{"formula": "RuMn3Ti4", "sg": "P4/mmm, No. 123", "xc": "r²SCAN", "unscreened intraband plasma energy [eV]": 4.24, "minimum Drude plasma frequency over polarization directions [eV]": 2.91, "energy of the lowest-lying plasmon [eV]": 10.14, "solar absorptance at zero transmittance [%]": 43, "light transmittance τv of a 10 nm layer [%]": 22, "width of the photon-energy range with hyperbolic dispersion [eV]": 0.00}
{"formula": "CuPtCo", "sg": "Pmmn, No. 59", "xc": "r²SCAN", "calculated band gap in the presence of spin-orbit coupling [eV]": 0.00}